1. ordered Cs0.2K0.8 in C2/m, (010) surface plane, film thickness 11.0 Å: WC work function 0.87 eV
2. PtCdPb in F-43m, (110) surface, 11.5 Å film: PBEsol work function 4.33 eV
3. Al in Fm-3m, (001) surface, 10.0 Å film: PBEsol work function 4.15 eV; vs lab value: work function 4.41 eV (fcc, (001) face)
4. VSi2, (0001) film, about 10 Å thick, with Ta for the outermost V: PBEsol (remark: doubtful) work function 3.98 eV
5. CuAl5, (001) film, film thickness ~13 Å, {111}-oriented with respect to the parent cubic axes, Pt in place of the outermost Al: PBEsol work function 4.73 eV
6. BaPt in Cmcm, (010) surface: r2SCAN work function 2.02 eV
7. rock-salt LaAs, (001) surface plane, film thickness 6.1 Å: revPBE work function 3.26 eV
8. Cr3GeC in Cmcm, (130) surface plane: PBEsol work function 4.66 eV
9. Zn2AsBr, sheet, double layer, interlayer rotation 180°, Br–Br eclipsed across the interface: PBE+D3(BJ) (remark: doubtful) work function 4.19 eV
10. cubic ZrN, (001) surface plane, film thickness 15.9 Å: r2SCAN work function 2.12 eV; vs lab value: ZrN (Fm-3m): work function 3.9 eV
11. Y2AlSi2 in Immm, (010) surface plane: r2SCAN work function 4.22 eV
12. half-Heusler NbRuSb in F-43m, (110) surface plane, film thickness 10.9 Å: PBE work function 4.14 eV
13. ordered Ta0.25Nb0.75O2 in Cmmm, (010) surface plane, film thickness 10.4 Å: r2SCAN work function 3.73 eV
14. V6C2N in P-31m, (10-11) surface plane: r2SCAN work function 3.16 eV
15. WN in P63mc, (10-10) surface plane, film thickness 7.5 Å: PW91 work function 4.37 eV; vs lab value: WN (phase not stated): work function 5 eV (capacitor top electrode material)
16. La2IrAg in Fm-3m, (110) surface plane: PBE work function 2.84 eV